DFT results

- Al<sub>2</sub>BeS<sub>4</sub> (I-42m): r2SCAN meta-GGA density 2.36 g/cm³, formation energy ΔE<sub>cp</sub> relative to the most competing phases -12 meV per atom, E<sub>coh</sub> 4.51 eV per atom
- Cs3Au3P2 (Cmcm): r2SCAN+rVV10 density 6.80 g/cm³, formation energy ΔE<sub>cp</sub> relative to the most competing phases 17 meV per atom, E<sub>coh</sub> 3.19 eV per atom
- ZrI<sub>2</sub>Cl (Cmcm): r2SCAN+rVV10 density 4.55 g/cm³, formation energy ΔE<sub>cp</sub> relative to the most competing phases 9 meV per atom, E<sub>coh</sub> 3.99 eV per atom, density of states at the Fermi energy 0.20 per eV per atom
- Ru<sub>5</sub>Ta<sub>3</sub>B<sub>2</sub> (P4/mbm): r2SCAN meta-GGA density 13.45 g/cm³, E<sub>coh</sub> 7.36 eV per atom, density of states at the Fermi energy 0.12 per eV per atom
- orthorhombic silver sulphate (Fddd): r2SCAN+D4 density 5.49 g/cm³, formation energy ΔE<sub>cp</sub> relative to the most competing phases -104 meV per atom; vs observed: density 5.45 g/cm³ (orthorhombic)
- BeCaSiO<sub>4</sub> (I-4): r2SCAN meta-GGA density 2.82 g/cm³, formation energy ΔE<sub>cp</sub> relative to the most competing phases 107 meV per atom, E<sub>coh</sub> 6.22 eV per atom
- tungsten aluminum boride MAB phase: DFT (PBEsol) density 10.68 g/cm³, density of states at the Fermi energy 0.20 per eV per atom
- Pd<sub>3</sub>CaGe<sub>2</sub> (P6/mmm): r2SCAN meta-GGA density 7.72 g/cm³, E<sub>coh</sub> 4.35 eV per atom, density of states at the Fermi energy 0.43 per eV per atom
- Sc2SbP (P4/mmm): DFT (PBEsol) density 4.715 g/cm³, mean nearest-neighbour distance 2.774 Å, mean interatomic distance between antimony and its 6 nearest neighbouring atoms 2.775 Å, mean interatomic distance between phosphorus and its 6 nearest neighbouring atoms 2.775 Å
- Na2OH6F6 (P21/c): r2SCAN+rVV10 density 2.09 g/cm³, formation energy ΔE<sub>cp</sub> relative to the most competing phases 16 meV per atom, E<sub>coh</sub> 3.58 eV per atom
- FeNiAgF<sub>6</sub> (P4<sub>2</sub>nm): r2SCAN+U density 4.81 g/cm³, formation energy ΔE<sub>cp</sub> relative to the most competing phases 53 meV per atom
- Nb<sub>2</sub>SrO<sub>4</sub> (Pbcm): r2SCAN meta-GGA density 5.97 g/cm³, formation energy ΔE<sub>cp</sub> relative to the most competing phases -28 meV per atom, E<sub>coh</sub> 6.61 eV per atom
- PdBaLi<sub>2</sub> (P4/nmm): DFT (PBE) density 3.89 g/cm³, formation energy ΔE<sub>cp</sub> relative to the most competing phases 80 meV per atom, E<sub>coh</sub> 2.44 eV per atom, density of states at the Fermi energy 0.54 per eV per atom
- NiK<sub>2</sub>O<sub>3</sub> (Cmcm): r2SCAN+rVV10 density 2.98 g/cm³, formation energy ΔE<sub>cp</sub> relative to the most competing phases 70 meV per atom, E<sub>coh</sub> 3.81 eV per atom
- NbRh2B2 (P31): r2SCAN meta-GGA density 9.40 g/cm³, E<sub>coh</sub> 6.55 eV per atom, density of states at the Fermi energy 0.451 per eV per atom
- HoLi<sub>2</sub>Sb (Fm-3m): r2SCAN meta-GGA density 6.51 g/cm³, formation energy ΔE<sub>cp</sub> relative to the most competing phases 343 meV per atom, density of states at the Fermi energy 0.58 per eV per atom
- Pt<sub>2</sub>IrB<sub>2</sub> (P6<sub>3</sub>/mmc): DFT-LDA density 17.26 g/cm³, density of states at the Fermi energy 0.44 per eV per atom
- InNaF<sub>4</sub> (Cmc2<sub>1</sub>): DFT (PBE) density 3.58 g/cm³, formation energy ΔE<sub>cp</sub> relative to the most competing phases 16 meV per atom, E<sub>coh</sub> 3.92 eV per atom
- HgAgSI (Pna2<sub>1</sub>): r2SCAN+rVV10 density 6.70 g/cm³, E<sub>coh</sub> 2.37 eV per atom; vs observed: HgAgSI (low-temperature orthorhombic): density 6.68 g/cm³ (X-ray density)
- Pd<sub>4</sub>Ti<sub>2</sub>Ge<sub>3</sub> (Amm2): DFT (PBE) density 8.60 g/cm³, formation energy ΔE<sub>cp</sub> relative to the most competing phases 86 meV per atom, E<sub>coh</sub> 4.63 eV per atom, density of states at the Fermi energy 0.97 per eV per atom
- VPbNaO<sub>4</sub> (P-1), no spin: r2SCAN meta-GGA density 4.72 g/cm³, E<sub>coh</sub> 4.98 eV per atom
- CrBe<sub>2</sub>F<sub>7</sub> (Imma): r2SCAN+U density 1.49 g/cm³, formation energy ΔE<sub>cp</sub> relative to the most competing phases 40 meV per atom
- Nb<sub>9</sub>B<sub>2</sub>C<sub>8</sub> (R-3m): r2SCAN meta-GGA density 7.63 g/cm³, formation energy ΔE<sub>cp</sub> relative to the most competing phases 16 meV per atom, E<sub>coh</sub> 7.56 eV per atom, density of states at the Fermi energy 0.37 per eV per atom
- hexagonal Dy3PtAl3Si2 (P-62m): DFT (PBE) density 7.79 g/cm³, density of states at the Fermi energy 0.42 per eV per atom
- BeNbB (P-6m2): r2SCAN meta-GGA density 6.20 g/cm³, formation energy ΔE<sub>cp</sub> relative to the most competing phases -71 meV per atom, E<sub>coh</sub> 6.19 eV per atom, density of states at the Fermi energy 0.08 per eV per atom
- Pb3(CO3)2F2 (C2/m): r2SCAN+rVV10 density 7.28 g/cm³, formation energy ΔE<sub>cp</sub> relative to the most competing phases 28 meV per atom, E<sub>coh</sub> 5.11 eV per atom
- Na2C2 (P42/mnm): r2SCAN meta-GGA density 1.56 g/cm³, formation energy ΔE<sub>cp</sub> relative to the most competing phases 171 meV per atom; vs observed: Na2C2 (I41/acd): density 1.575 g/cm³ (288 K)
- InPd<sub>2</sub>La (P6<sub>3</sub>/mmc): r2SCAN meta-GGA density 8.76 g/cm³, formation energy ΔE<sub>cp</sub> relative to the most competing phases -21 meV per atom, E<sub>coh</sub> 4.48 eV per atom, density of states at the Fermi energy 0.49 per eV per atom
- IrNaF<sub>6</sub> (R-3): r2SCAN meta-GGA density 4.71 g/cm³, formation energy ΔE<sub>cp</sub> relative to the most competing phases -42 meV per atom, E<sub>coh</sub> 3.76 eV per atom
- manganese uranate (Imma): r2SCAN+U density 7.59 g/cm³, formation energy ΔE<sub>cp</sub> relative to the most competing phases -26 meV per atom; vs observed: density 7.54 g/cm³ (X-ray density)
- dipotassium diselenide (Immm): r2SCAN+rVV10 density 2.74 g/cm³, formation energy ΔE<sub>cp</sub> relative to the most competing phases 34 meV per atom, E<sub>coh</sub> 2.89 eV per atom
- Fe<sub>3</sub>O<sub>5</sub>H (Cm): r2SCAN meta-GGA density 4.18 g/cm³, E<sub>coh</sub> 4.88 eV per atom